DFT results

crystal	theory	remark	vibrational contribution to the entropy at 300 K [k_B per atom]	zero-point energy per atom [meV per atom]
amorphous IGO (In:Ga = 66:34)	r2SCAN+rVV10	a learned potential made the glass	2.59	63.6
amorphous indium-tin-selenium (14 at.% In, 8 at.% Sn and 78 at.% Se)	r2SCAN+rVV10	a learned potential made the glass	5.20	23.8
amorphous Al17Hf7.2Zr6.9Si5.1O63.8	r2SCAN+rVV10	a learned potential made the glass	1.90	83.4
amorphous As12Te50Se38	r2SCAN+rVV10	a learned potential made the glass	5.75	20.1
amorphous GeS2	r2SCAN+rVV10	a learned potential made the glass	3.67	42.9
amorphous germanium-silicon-antimony-selenium (27 at.% Ge, 22 at.% Si, 12 at.% Sb and 39 at.% Se)	r2SCAN+rVV10	a learned potential made the glass	4.29	34.2
amorphous In26.5W6.2Al3.6O63.7	r2SCAN+rVV10	a learned potential made the glass	2.57	66.5
amorphous Hf22.5Lu16.4Si2O29.5N29.5	r2SCAN+rVV10	a learned potential made the glass	2.66	65.5